compound, symmetry, case, theory, remark, result
BaC4O4 (barium squarate), I4/mcm, 600 K, r2SCAN, -, wavenumber below which modes carry 50% of the heat in a polycrystal with 100 nm grains 53 cm-1
CrSi2-type HfSn2, -, -, G0W0@r2SCAN, -, inelastic lifetime τ of 2 eV electrons in the G0W0 approximation 13.07 fs; single-shot GW inelastic MFP of excited electrons at 2 eV 5.6 nm; single-shot GW inelastic MFP of excited electrons at 5 eV 0.9 nm; hot-hole lifetime at 2 eV (G0W0) 7.1 fs; hot-hole inelastic mean free path λ_h at 2 eV from one-shot GW 3.8 nm
Ga4Sb3As, P-43m, -, r2SCAN+rVV10, -, C11 94.3 GPa; C12 41.9 GPa; C44 46.8 GPa
Ti4Co7Ge6, Im-3m, "Re_Ti center, 1/8 substitution", r2SCAN+SOC, doubtful: it includes the strain energy of another functional's geometry, substitutional energy 3.02 eV
SrScTiPt2, I-4m2, -, r2SCAN, -, bulk modulus K 95 GPa
SrIn, Cmcm, -, r2SCAN, -, width of the photon-energy range with hyperbolic dispersion 0.94 eV; average interband contribution to Im(ε) in the 800–2500 nm range 18
Ra2RuF8, C2/m, -, r2SCAN, -, ΔE_hull 47 meV per atom; cohesion energy 4.65 eV atom⁻¹; density 5.51 g/cm3; SOC-corrected formation energy -3.168 eV atom⁻¹
Ba2GdInTe5, Cmc21, on the r2SCAN+rVV10 structure, LC-ωPBE, -, "theoretical smallest direct band-gap energy E_g,dir 5.67 eV"
Sr3Au4Sn7, C2/m, -, r2SCAN, -, elastic shear modulus 21.7 GPa; E-modulus 58.2 GPa; Poisson's ratio 0.34; density 8.68 g/cm3; bulk modulus (K) 60.2 GPa; universal anisotropy index A^U 1.1
RbCoZrS3, P21/m, -, r2SCAN, -, principal EFG component V_zz at the Rb site -4.41 ×10²¹ V/m²; rubidium electric field gradient (EFG) asymmetry parameter 0.66; absolute value of eQV_zz/h at the rubidium nucleus 14.2 MHz; Rb NQR frequency ν_NQR (highest line) 7.62 MHz; principal EFG component V_zz at the Co site 1.96 ×10²¹ V/m²; cobalt electric field gradient (EFG) asymmetry parameter 0.37
Sr3IrGa3, C2/m, -, r2SCAN, -, C11 51.3 GPa; C12 30.0 GPa; C13 28.2 GPa; C22 42.5 GPa; C23 47.0 GPa; C33 70.5 GPa
YPt2CuGa, I-4m2, -, r2SCAN, -, real dielectric function ε_1(633 nm) -6.6; imaginary part of the dielectric function at 633 nm 13
NaSm(SeO3)(SeO4), P21/c, -, r2SCAN, -, avg. Bader charge (Na) 0.91 e; avg. Bader charge (Sm) 2.33 e; avg. Bader charge (Se) 2.52 e; avg. Bader charge (O) -1.18 e
SrNiSn3, Pmn21, -, r2SCAN, -, density of states at the Fermi level 0.35 per eV per atom
CaNi2Ga2, P4/nmm, -, r2SCAN, -, elastic shear modulus 23.8 GPa; E-modulus 66.0 GPa; Poisson's ratio 0.39; density 6.01 g/cm3; bulk modulus (K) 97.1 GPa; universal anisotropy index A^U 2.1
LiMg14MnO16, Pmmm, -, r2SCAN+U, -, net spin moment 0.12 μ_B/atom